{"compound": "Hf3ORh", "space_group": "#63", "method": "r2SCAN meta-GGA", "distance to the convex hull [meV per atom]": 24, "E_coh [eV atom⁻¹]": 6.99, "density of states at the Fermi energy [per eV per atom]": 0.41, "γ_band [mJ/(mol K²)]": 4.80, "ρ [g/cm³]": 13.39, "formation energy with SOC [eV atom⁻¹]": -1.512}
{"compound": "AmCl6CuRb2", "space_group": "#12", "method": "r2SCAN+rVV10", "distance to the convex hull [meV per atom]": 52, "E_coh [eV atom⁻¹]": 3.64, "density of states at the Fermi energy [per eV per atom]": 0.34, "γ_band [mJ/(mol K²)]": 8.0, "ρ [g/cm³]": 4.17, "formation energy with SOC [eV atom⁻¹]": -2.015}
{"compound": "Co4Pt2Cu", "space_group": "R-3m", "system": "(11-20) surface, 3.9 Å film", "method": "PBEsol+DMFT", "γel [mJ/(mol K²)]": 217.56}
{"compound": "Mn4Pd5", "space_group": "#139", "system": "lattice fixed to that of Mn4Co5", "method": "PBEsol+DMFT", "γel [mJ/(mol K²)]": 49.446}
{"compound": "B14NiY4", "space_group": "#128", "method": "r2SCAN meta-GGA", "distance to the convex hull [meV per atom]": 0.0, "E_coh [eV atom⁻¹]": 6.35, "density of states at the Fermi energy [per eV per atom]": 0.13, "γ_band [mJ/(mol K²)]": 5.9, "ρ [g/cm³]": 4.80}
{"compound": "GdN2Y", "space_group": "#166", "method": "r2SCAN meta-GGA", "distance to the convex hull [meV per atom]": 3, "E_coh [eV atom⁻¹]": 6.30, "density of states at the Fermi energy [per eV per atom]": 0.006, "γ_band [mJ/(mol K²)]": 0.060, "ρ [g/cm³]": 7.57}
{"compound": "Mg6S5Se", "space_group": "#12", "method": "r2SCAN meta-GGA", "S_vib(50 K) [J/(mol K)]": 13, "S_vib(100 K) [J/(mol K)]": 76, "S_vib(200 K) [J/(mol K)]": 214, "S_vib(298 K) [J/(mol K)]": 317, "S_vib(600 K) [J/(mol K)]": 516, "S_vib(1000 K) [J/(mol K)]": 666}
{"compound": "Ge6Ho2Pd", "space_group": "#38", "method": "r2SCAN meta-GGA", "distance to the convex hull [meV per atom]": 84, "density of states at the Fermi energy [per eV per atom]": 0.22, "γ_band [mJ/(mol K²)]": 4.77, "ρ [g/cm³]": 8.17}
{"compound": "Ni2O5S", "space_group": "#12", "method": "r2SCAN+U", "S_vib(50 K) [J/(mol K)]": 11.2, "S_vib(100 K) [J/(mol K)]": 40.8, "S_vib(200 K) [J/(mol K)]": 99.2, "S_vib(298 K) [J/(mol K)]": 147.2, "S_vib(600 K) [J/(mol K)]": 257.6, "S_vib(1000 K) [J/(mol K)]": 350.4}
{"compound": "Hf3Sc4Zr2", "space_group": "#156", "method": "r2SCAN meta-GGA", "distance to the convex hull [meV per atom]": 55, "E_coh [eV atom⁻¹]": 5.13, "density of states at the Fermi energy [per eV per atom]": 0.80, "γ_band [mJ/(mol K²)]": 17.01, "ρ [g/cm³]": 7.00, "formation energy with SOC [eV atom⁻¹]": 0.039}
{"compound": "B2Co5Mg2W", "space_group": "#127", "method": "r2SCAN meta-GGA", "distance to the convex hull [meV per atom]": 110, "E_coh [eV atom⁻¹]": 4.81, "density of states at the Fermi energy [per eV per atom]": 0.45, "γ_band [mJ/(mol K²)]": 10.7, "ρ [g/cm³]": 8.25, "formation energy with SOC [eV atom⁻¹]": -0.064}
{"compound": "Al2Au8Zn", "space_group": "#12", "method": "r2SCAN meta-GGA", "distance to the convex hull [meV per atom]": 42, "E_coh [eV atom⁻¹]": 3.47, "density of states at the Fermi energy [per eV per atom]": 0.19, "γ_band [mJ/(mol K²)]": 5.1, "ρ [g/cm³]": 14.73, "formation energy with SOC [eV atom⁻¹]": -0.201}
{"compound": "HfN6Np3Zr2", "space_group": "#12", "method": "r2SCAN meta-GGA", "distance to the convex hull [meV per atom]": 0.0, "E_coh [eV atom⁻¹]": 6.76, "density of states at the Fermi energy [per eV per atom]": 0.43, "γ_band [mJ/(mol K²)]": 12.1, "ρ [g/cm³]": 11.97, "formation energy with SOC [eV atom⁻¹]": -1.791}
{"compound": "B4TiV2", "space_group": "#71", "method": "r2SCAN meta-GGA", "distance to the convex hull [meV per atom]": 22, "E_coh [eV atom⁻¹]": 6.52, "density of states at the Fermi energy [per eV per atom]": 0.17, "γ_band [mJ/(mol K²)]": 2.87, "ρ [g/cm³]": 5.22}
{"compound": "AgZn3Zr12", "space_group": "#123", "method": "r2SCAN meta-GGA", "distance to the convex hull [meV per atom]": 60, "E_coh [eV atom⁻¹]": 4.80, "density of states at the Fermi energy [per eV per atom]": 0.83, "γ_band [mJ/(mol K²)]": 31.5, "ρ [g/cm³]": 7.03}
{"compound": "CrIr(101)", "space_group": "#123", "system": "4.3 Å thin film", "method": "PBEsol+DMFT", "γel [mJ/(mol K²)]": 5.416}